Computed values

| formula | symmetry | case | measured | theory | remark | result |
|---|---|---|---|---|---|---|
| ScB2/AlGaN2(000-1) Schottky junction | - | - | - | r2SCAN with HSE06 band edges | this method failed its lab check | φBn -0.03 eV; φBp 4.21 eV |
| LaPdGa6 | P4/mmm | - | - | DFT-r2SCAN | - | transport spin polarization (negative if minority spins dominate) 0.00 %; minimum directional plasma frequency 3.45 eV; max. eigenvalue of the ωp tensor 5.25 eV; ρ0λ 17.7 10⁻¹⁶ Ω m²; ρ × λ (best axis) 14.6 10⁻¹⁶ Ω m²; highest ρλ among the transport axes 31.3 10⁻¹⁶ Ω m² |
| BaLaZn4 | Imm2 | - | - | DFT-r2SCAN | - | number of 5p electrons per barium atom in filled states 6.0; barium 5p band centre (filled states only, Fermi level at zero) -13.78 eV; number of 5d electrons per lanthanum atom in filled states 3.0; lanthanum 5d band centre (filled states only, Fermi level at zero) -1.69 eV; number of 4f electrons per lanthanum atom in filled states 0.2; lanthanum 4f band centre (filled states only, Fermi level at zero) -1.01 eV |
| BaSnO3 | Cmcm | - | BaSnO3 (cubic, Pm-3m): bulk modulus 146 GPa (ceramic) | PET-OMAD-S (machine-learned potential) | - | compression modulus 124 GPa |
| Ca2In3 | Fdd2 | (100) face, 10.8 Å film | - | DFT-HSE06 | - | calculated band gap Eg 0.00 eV |
| BaSrRhO3 | C2/m | (100) face, 13.0 Å film | - | DFT-HSE06 | - | calculated band gap Eg 0.00 eV |
| Sr2NpVO6 | P21/c | - | - | r2SCAN+U | - | hull distance 66 meV per atom; ρ 6.82 g/cc |
| Ba2FeLi | R3m | - | - | DFT-r2SCAN | - | atomic volume 41.4 Å³ per atom |
| FrAlH4 | I41/amd | - | - | DFT-r2SCAN | - | m* of holes parallel to the (001) plane 2.5 m0; hole effective mass along the c axis 2.6 m0 |
| CuU2Si2O10(OH)2·6H2O | P-1 | - | - | r2SCAN+U | - | depth of the opposite-spin VBM below the overall VBM 0.00 eV; spin splitting between the conduction band edges 0.00 eV |
| Sc4InAl2N7 | R-3m | - | - | DFT-PBEsol | - | E_form -1.48 eV atom⁻¹ |
| SrSnSeS | Cm | - | - | DFT-PBEsol | - | E_form -1.29 eV atom⁻¹ |
| rock salt europium telluride | - | - | - | r2SCAN+rVV10 | - | fraction of incident sunlight absorbed by an opaque specimen 78 %; visible light transmittance of a 10 nm film 75 %; average interband ε₂ between 800 and 2500 nm 5.0 |
| tetragonal hafnium oxide | - | missing oxygen atom, in the growth that favours it most | - | r2SCAN with HSE06 band edges | further charges may be stable | defect formation energy at mid-gap -1.98 eV |
| Nb2WSi6 | C222 | on the lattice of V2WSi6 | - | DFT-HSE06 | - | calculated band gap Eg 0.00 eV |
| amorphous Ge0.26Te0.16S0.58 | - | - | - | r2SCAN with HSE06's shift | a learned potential made the glass | refractive index at 1550 nm 2.363 |
| K3Co2F7 | C2 | at 300 K | - | r2SCAN+U | - | isochoric heat capacity Cv 2.56 MJ/(m³ K) |
| C16H13Br2ClN2O3 | P21 | - | - | r2SCAN+rVV10 | - | density of states effective mass for electrons 9.9 m0; NC (300 K) 7.8e+20 per cm³; splitting between the lowest and second-lowest conduction bands 0.00 eV; mh 4.2 m0; m*_DOS,h 4.2 m0; hole effective density of states (Nv) at 300 K 2.2e+20 per cm³ |
| alpha-P3N5 | C2/c | at 300 K | - | DFT-r2SCAN | - | a-axis lattice thermal conductivity 12 W/m·K; κ_lat (b axis) 7.1 W/m·K; lattice thermal conductivity along the c axis 11 W/m·K |
| PbCO2Cl | C2/m | +2% biaxial strain in the (010) plane | - | DFT-HSE06 | - | calculated band gap Eg 4.31 eV |
| TiV2O6 | Cm | - | - | r2SCAN+U | - | ρ 4.15 g/cc; energy relative to competing phases 87 meV per atom |
| Co5Si | Cmmm | - | - | BEEF-vdW | - | atomic volume 10.9 Å³ per atom |
| Hf2In4Ga | P4/mbm | - | - | DFT-r2SCAN | - | atomic volume 22.2 Å³ per atom |
| La5Ge3 | P63/mcm | - | - | DFT-HSE06 | - | E_form -0.83 eV atom⁻¹ |